Q: What does DFT (PBEsol) give for a slab cut parallel to the (100) plane of TiCo₂Al₂ (approx. thickness 11 Å, Ge instead of the outermost Al)?
A: The electron work function is 4.38 eV.

Task: estimate the DFT (r2SCAN) result for the TiTa₃Si₂ (100) surface in Cmmm.
Answer: electron work function 4.58 eV

Task: estimate the DFT (r2SCAN) result for the beta-manganese monoboride (110) surface.
Answer: electron work function 4.50 eV

Q: What does DFT (r2SCAN) give for the (111) surface of CuAl2O4 in Fd-3m (ending in half a plane of O over Cu)?
A: The electron work function is 6.96 eV.

Task: estimate the DFT (r2SCAN) result for the NbPtGe (012) surface in Pnma.
Answer: electron work function 4.52 eV

Q: What does DFT (r2SCAN) give for the Ti₅O (311) surface in C2/c?
A: The electron work function is 3.94 eV.

Q: What does DFT (r2SCAN) give for the (111) surface of B2 CoAl in Pm-3m?
A: The electron work function is 4.42 eV.

Q: What does DFT (r2SCAN) give for the (100) surface of PrFeGe3 in I4mm?
A: The electron work function is 3.79 eV.

Task: estimate the DFT (r2SCAN) result for the V₂GaC (0001) surface in P6₃/mmc (outermost layer V, subsurface C).
Answer: electron work function 4.75 eV

Q: What does DFT (PBEsol) give for the Mn₃Cu₄Ge₂ (10-10) surface in P-62m (t_film = 17.9 Å)?
A: The electron work function is 4.38 eV.

Q: What does DFT (r2SCAN) give for the LaMg₂Ni₉ (0001) surface in R-3m (outermost layer 3 Ni, subsurface Mg)?
A: The electron work function is 4.76 eV.

Q: What does DFT (r2SCAN) give for the Cr₃Se₄ (111) surface in Fd-3m?
A: The electron work function is 5.08 eV.

Task: estimate the DFT (r2SCAN) result for the YTiGe (101) surface in P4/nmm (outermost layer Y, subsurface Y).
Answer: electron work function 3.14 eV

Q: What does DFT (PBEsol) give for a two-dimensional crystal of HfTi₂Te₆?
A: The electron work function is 4.82 eV.

Task: estimate the DFT (r2SCAN) result for the Fe₃PdN (110) surface in Pm-3m (outermost layer FePdN, subsurface 2 Fe).
Answer: electron work function 4.23 eV

Task: estimate the DFT (r2SCAN) result for the NiTiVS₄ (001) surface in Imma (outermost layer Ni, subsurface V₂S₄).
Answer: electron work function 5.17 eV

Q: What does r2SCAN+rVV10 give for the Cu₄GeP₈ (121) surface in I4₁/a?
A: The electron work function is 5.16 eV.

Q: What does DFT-LDA give for the (110) surface of Zr5Zn4Ga in P4/mmm (8.7 Å film)?
A: The electron work function is 4.08 eV.

Task: estimate the DFT (r2SCAN) result for the Hf₄NiGa (201) surface in P4/mcc.
Answer: electron work function 3.81 eV

Q: What does DFT (r2SCAN) give for the (0001) surface of CoRu3 in P-6m2 (ending in Ru over Ru and Ru)?
A: The electron work function is 5.06 eV.

Task: estimate the optB88-vdW result for the Nb₂IrSi₂ (100) surface in P4/mbm (t_film = 12.2 Å).
Answer: electron work function 4.54 eV

Q: What does DFT (r2SCAN) give for the RuAl₆ (111) surface in Cmcm (outermost layer Al, subsurface Al and 2 Al)?
A: The electron work function is 4.32 eV.

Task: estimate the TM result for a slab cut parallel to the (110) plane of Mg₂AuAg (approx. thickness 9 Å, Cu instead of the outermost Ag).
Answer: electron work function 3.96 eV

Q: What does DFT (r2SCAN) give for the (001) surface of V4MoFe in P4/mmm (ending in Fe over V)?
A: The electron work function is 4.03 eV.

Task: estimate the DFT (r2SCAN) result for the Hf₅Al₃N (11-22) surface in P6₃/mcm.
Answer: electron work function 3.76 eV

Q: What does DFT (r2SCAN) give for the (101) surface of Hf4C2N in C2/m?
A: The electron work function is 3.14 eV.

Task: estimate the DFT (r2SCAN) result for the (001) surface of EuCuIn4 in Cmcm (ending in In over In and In).
Answer: electron work function 4.15 eV

Q: What does hybrid DFT (HSE06) give for the TiCuAl₂ (11-20) surface in R-3m (t_film = 7.1 Å)?
A: The electron work function is 3.91 eV.

Q: What does DFT (r2SCAN) give for the Mg₂Ga (0001) surface in P-62c (outermost layer Mg₃Ga, subsurface Ga)?
A: The electron work function is 3.45 eV.

Q: What does DFT (r2SCAN) give for the Ta₄MoMn (103) surface in P4/mmm (spin-paired calculation)?
A: The electron work function is 4.74 eV.

Task: estimate the DFT (r2SCAN) result for the Y₂Mg (001) surface in Cmcm (outermost layer Y₂Mg, subsurface Y₂Mg).
Answer: electron work function 3.45 eV

Task: estimate the DFT (r2SCAN) result for the C15 HfMo₂ (100) surface (outermost layer half a layer of Mo, subsurface Hf).
Answer: electron work function 3.79 eV